crystal	symmetry	method	reflectance (450 nm) [%]	reflectance (550 nm) [%]	reflectance (633 nm) [%]	reflectance (650 nm) [%]
ordered Ti2Ga2.5Al0.5	P4/m	DFT (r2SCAN)	49	49	52	52